Ag-doped Cu6Sn5 (Ag on 5/12 Cu sites) / DFT (r2SCAN) / volume change on formation from the elements: -2.15 % / Δ_fH: 0.00110 eV/atom / energy above the convex hull of competing phases: 0.038 eV/atom
orthorhombic HfIn2 (space group Pnma, No. 62) / DFT (r2SCAN) / distance to the convex hull: 24 meV/atom / cohesive energy: 3.95 eV per atom / density of states at the Fermi level: 0.31 per eV per atom / Sommerfeld parameter γ from the bare DOS at E_F: 2.22 mJ/(mol K²) / ρ: 10.32 g/cm³ / formation energy per atom including spin-orbit coupling: -0.232 eV per atom
LiMgPdSb (space group F-43m) / DFT (r2SCAN) / distance to the convex hull: 91 meV/atom / cohesive energy: 3.09 eV per atom / density of states at the Fermi level: 0.10 per eV per atom / Sommerfeld parameter γ from the bare DOS at E_F: 0.92 mJ/(mol K²) / ρ: 6.27 g/cm³ / formation energy per atom including spin-orbit coupling: -0.606 eV per atom
tetragonal Ta8Mn (space group I4/mmm, No. 139) / DFT (r2SCAN) / distance to the convex hull: 62 meV/atom / cohesive energy: 7.41 eV per atom / density of states at the Fermi level: 1.10 per eV per atom / Sommerfeld parameter γ from the bare DOS at E_F: 23.22 mJ/(mol K²) / ρ: 15.85 g/cm³ / formation energy per atom including spin-orbit coupling: 0.022 eV per atom